Computed values

Fe3Cl7 [P1] | r2SCAN+U+rVV10 | magnetic moment: 0.0 μB per atom
SrCaHfO4 [P4122] | r2SCAN | magnetic moment: 0.0 μB per atom
Mg3Cs4F10 [I4/mmm] | r2SCAN | magnetic moment: 0.0 μB per atom
KTeO2F [P2_1/m] | r2SCAN | magnetic moment: 0.0 μB per atom
ZnRh2Co [Pmc2_1] | r2SCAN (remark: the magnetic order is undecided) | magnetic moment: 0.0 μB per atom
LiSiS [P-3m1] | r2SCAN+rVV10 | magnetic moment: 0.0 μB per atom
NaGeI3 [Cmc2_1] | r2SCAN+rVV10 | magnetic moment: 0.0 μB per atom
SrTe3 [P-421m] | r2SCAN+rVV10 | magnetic moment: 0.0 μB per atom